First-principles data

| Crystal | Space group | Theory | Result |
|---|---|---|---|
| CaMgS$_2$ | #166 | r²SCAN | conduction-band effective mass parallel to the ab plane 0.46 m0; electron m* (∥ c) 0.48 m0 |
| weberite-type Sm$_3$TaO$_7$ | #63 | r²SCAN | electron m* (∥ c) 1.1 m0; electron effective mass along [010] 2.7 m0; effective mass of electrons along the crystallographic a axis 4.6 m0 |